Simulation summary

Pt3TeSSe4 (P3m1, no. 156) by DFT (LDA) (remark: doubtful: it relaxed to a cell whose proportions differ from the given one's by over 8%) → volume of the conventional unit cell 174.7 Å³, number of formula units Z 1, volume per atom 19.41 Å³
Ni2Si7P7 (C2) by DFT-PBE → volume of the conventional unit cell (32 atoms) 575.7 Å³
CoTe (P63/mmc, no. 194) by PET-OMat-S (machine-learned potential) → volume of the conventional unit cell (4 atoms) 69.97 Å³, volume per atom 17.49 Å³
B7NP6 (I-4m2, no. 119) by PET-MAD-S 1.6 (machine-learned potential) → volume of the conventional unit cell 304.0 Å³, number of formula units Z 2
LiNi2O4 (Imma) by r2SCAN+U → volume of the conventional unit cell 258.4 Å³, number of formula units Z 4
ReTa3 (Immm, no. 71) by DFT-PBEsol → volume of the conventional unit cell 133.6 Å³, number of atoms in the cell 8, volume per atom 16.70 Å³
W2FeMn4LiO12 (P1, no. 1) by r2SCAN+U → volume of the conventional unit cell 444.4 Å³, number of formula units Z 2
SnZr18As9Te17 (P3m1, no. 156) by DFT-r2SCAN → volume of the conventional unit cell 1232 Å³, number of atoms in the cell 45, volume per atom 27.38 Å³
Cu2CeCsCl8 (C2/m, no. 12) by r2SCAN+U → volume of the conventional unit cell 768.5 Å³, number of formula units Z 2
NaK3N4Cl2 (Cm, no. 8) by DFT (LDA) → volume of the conventional unit cell 394.0 Å³, number of atoms in the cell 20, volume per atom 19.70 Å³
CoCuCl3 (C2/m, no. 12) by r2SCAN+U+rVV10 → volume of the conventional unit cell (20 atoms) 453.2 Å³, volume per atom 22.66 Å³
BAl3AsSb3 (R3m, no. 160) by DFT-PBE → volume of the conventional unit cell (hexagonal axes) 614.2 Å³, number of formula units Z 3
hexagonal Pd2Ge by SOGGA11 → volume of the conventional unit cell (9 atoms) 140.1 Å³, volume per atom 15.56 Å³
TlAuO2 (R-3m) by DFT-r2SCAN → volume of the conventional unit cell (hexagonal axes) 196.4 Å³, number of formula units Z 3, volume per atom 16.37 Å³
Ni4BaO8 (P-3m1, no. 164) by r2SCAN+U → volume of the conventional unit cell (Z = 1) 171.3 Å³
SnSiO4 (I-4, no. 82) by DFT-HSE06 → volume of the conventional unit cell 221.3 Å³, number of formula units Z 2
hexagonal Ni2Si by DFT-r2SCAN → volume of the conventional unit cell 63.90 Å³, number of atoms in the cell 6
InB3As4 (P-43m, no. 215) by PET-MAD-S 1.6 (machine-learned potential) → volume of the conventional unit cell 136.8 Å³, number of formula units Z 1
RuTiBa2O6 (Fm-3m, no. 225) by DFT-r2SCAN → volume of the conventional unit cell (40 atoms) 510.9 Å³, volume per atom 12.77 Å³
HfZr2VO8 (Pmm2) by DFT-PBE → volume of the conventional unit cell (12 atoms) 132.2 Å³
InLaOSe2 (Aem2, no. 39) by r2SCAN+D3(BJ)-ATM → volume of the conventional unit cell (20 atoms) 457.6 Å³
InBi (Fm-3m) by DFT-PBE → volume of the conventional unit cell 253.5 Å³, number of atoms in the cell 8
ZnAl2Te4 (P-42m) by DFT (LDA) → volume of the conventional unit cell 201.1 Å³, number of atoms in the cell 7
WRbF6 (R-3, no. 148) by DFT-r2SCAN → volume of the conventional unit cell (hexagonal axes) 383.1 Å³, number of formula units Z 3